First-principles data

1. V6CrGa [#200]: DFT-r2SCAN E_hull 32 meV/atom, cohesive energy 4.41 eV atom⁻¹, electronic DOS g(EF) 0.76 per eV per atom, γ_band 14.24 mJ/(mol K²), ρ_calc 6.71 g/cm³
2. Ca2CuN [Cmcm]: DFT-r2SCAN E_hull 117 meV/atom, cohesive energy 3.77 eV atom⁻¹, electronic DOS g(EF) 0.12 per eV per atom, γ_band 1.12 mJ/(mol K²), ρ_calc 3.43 g/cm³
3. Ba2Ni2Cu [#71]: DFT-r2SCAN E_hull 114 meV/atom, cohesive energy 3.37 eV atom⁻¹, electronic DOS g(EF) 0.42 per eV per atom, γ_band 5.00 mJ/(mol K²), ρ_calc 6.42 g/cm³
4. SrPdCuSb2 [#129]: DFT-r2SCAN E_hull 31 meV/atom, cohesive energy 3.62 eV atom⁻¹, electronic DOS g(EF) 0.38 per eV per atom, γ_band 4.50 mJ/(mol K²), ρ_calc 7.26 g/cm³, formation energy with SOC -0.645 eV atom⁻¹
5. Ta6Nb2Au [#12]: DFT-r2SCAN E_hull 46 meV/atom, cohesive energy 7.14 eV atom⁻¹, electronic DOS g(EF) 0.79 per eV per atom, γ_band 16.65 mJ/(mol K²), ρ_calc 15.16 g/cm³, formation energy with SOC -0.037 eV atom⁻¹
6. Sr3Cu4Sn4 [#71]: DFT-r2SCAN E_hull 46 meV/atom, cohesive energy 3.50 eV atom⁻¹, electronic DOS g(EF) 0.39 per eV per atom, γ_band 10.2 mJ/(mol K²), ρ_calc 6.05 g/cm³, formation energy with SOC -0.414 eV atom⁻¹
7. Mg6IrGa2 [#189]: DFT-r2SCAN E_hull 36 meV/atom, cohesive energy 2.81 eV atom⁻¹, electronic DOS g(EF) 0.26 per eV per atom, γ_band 5.58 mJ/(mol K²), ρ_calc 4.71 g/cm³, formation energy with SOC -0.241 eV atom⁻¹
8. Li4Ce3Sn4 [#71]: DFT-r2SCAN E_hull 0.0 meV/atom, cohesive energy 3.54 eV atom⁻¹, electronic DOS g(EF) 0.33 per eV per atom, γ_band 8.5 mJ/(mol K²), ρ_calc 5.71 g/cm³, formation energy with SOC -0.702 eV atom⁻¹
9. Sc5MgZn3 [#193]: DFT-r2SCAN E_hull 46 meV/atom, cohesive energy 3.16 eV atom⁻¹, electronic DOS g(EF) 0.95 per eV per atom, γ_band 20.16 mJ/(mol K²), ρ_calc 4.08 g/cm³
10. Mn2Pd3Ga [#65]: DFT-r2SCAN E_hull 26 meV/atom, cohesive energy 4.16 eV atom⁻¹, electronic DOS g(EF) 0.36 per eV per atom, γ_band 5.10 mJ/(mol K²), ρ_calc 9.40 g/cm³
11. MnRh6Zn [#123]: DFT-r2SCAN E_hull 54 meV/atom, cohesive energy 4.85 eV atom⁻¹, electronic DOS g(EF) 1.03 per eV per atom, γ_band 19.36 mJ/(mol K²), ρ_calc 11.21 g/cm³
12. RhAu2In2Bi2 [#12]: DFT-r2SCAN E_hull 46 meV/atom, cohesive energy 3.30 eV atom⁻¹, electronic DOS g(EF) 0.37 per eV per atom, γ_band 6.09 mJ/(mol K²), ρ_calc 11.35 g/cm³, formation energy with SOC -0.187 eV atom⁻¹
13. ZrNiAl [#62]: DFT-r2SCAN E_hull 48 meV/atom, cohesive energy 5.27 eV atom⁻¹, electronic DOS g(EF) 0.66 per eV per atom, γ_band 4.62 mJ/(mol K²), ρ_calc 6.15 g/cm³
14. CoSbSe [#10]: DFT-r2SCAN E_hull 122 meV/atom, cohesive energy 3.44 eV atom⁻¹, electronic DOS g(EF) 0.44 per eV per atom, γ_band 3.09 mJ/(mol K²), ρ_calc 7.62 g/cm³, formation energy with SOC -0.177 eV atom⁻¹; vs experiment: CoSbSe (marcasite type, Pnnm): density 7.68 g/cm³ (298 K, X-ray density)
15. LiMn2I6 [#162]: r²SCAN+U+rVV10 E_hull 42 meV/atom, electronic DOS g(EF) 0.66 per eV per atom, γ_band 13.95 mJ/(mol K²), ρ_calc 4.93 g/cm³, formation energy with SOC -0.820 eV atom⁻¹
16. YAu2Ga4 [Pnma]: DFT-r2SCAN E_hull 8 meV/atom, cohesive energy 3.70 eV atom⁻¹, electronic DOS g(EF) 0.25 per eV per atom, γ_band 4.06 mJ/(mol K²), ρ_calc 9.80 g/cm³, formation energy with SOC -0.538 eV atom⁻¹
17. V2Ni9Zn [#123]: DFT-r2SCAN E_hull 4 meV/atom, cohesive energy 4.60 eV atom⁻¹, electronic DOS g(EF) 0.21 per eV per atom, γ_band 6.0 mJ/(mol K²), ρ_calc 8.85 g/cm³
18. Sc6IrGa5 [Cmmm]: DFT-r2SCAN E_hull 35 meV/atom, cohesive energy 4.51 eV atom⁻¹, electronic DOS g(EF) 0.29 per eV per atom, γ_band 8.2 mJ/(mol K²), ρ_calc 6.15 g/cm³, formation energy with SOC -0.720 eV atom⁻¹
19. Mn4Pd5Zn [#123]: DFT-r2SCAN E_hull 0.0 meV/atom, cohesive energy 4.04 eV atom⁻¹, electronic DOS g(EF) 0.14 per eV per atom, γ_band 3.3 mJ/(mol K²), ρ_calc 9.33 g/cm³
20. Mg3CuGa3Ge2 [#189]: DFT-r2SCAN E_hull 67 meV/atom, cohesive energy 2.95 eV atom⁻¹, electronic DOS g(EF) 0.23 per eV per atom, γ_band 4.95 mJ/(mol K²), ρ_calc 5.21 g/cm³
21. Zr8FeGa2 [#12]: DFT-r2SCAN E_hull 125 meV/atom, cohesive energy 5.27 eV atom⁻¹, electronic DOS g(EF) 0.79 per eV per atom, γ_band 20.5 mJ/(mol K²), ρ_calc 6.75 g/cm³
22. Ti6NiSb2 [#189]: DFT-r2SCAN E_hull 0.0 meV/atom, cohesive energy 4.69 eV atom⁻¹, electronic DOS g(EF) 0.65 per eV per atom, γ_band 13.68 mJ/(mol K²), ρ_calc 6.23 g/cm³, formation energy with SOC -0.485 eV atom⁻¹
23. YPd2Al3 [P6/mmm]: DFT-r2SCAN E_hull 0.0 meV/atom, cohesive energy 4.75 eV atom⁻¹, electronic DOS g(EF) 0.37 per eV per atom, γ_band 5.28 mJ/(mol K²), ρ_calc 6.07 g/cm³
24. BaCaPd2Zn2 [#164]: DFT-r2SCAN E_hull 21 meV/atom, cohesive energy 3.12 eV atom⁻¹, electronic DOS g(EF) 0.37 per eV per atom, γ_band 5.28 mJ/(mol K²), ρ_calc 6.12 g/cm³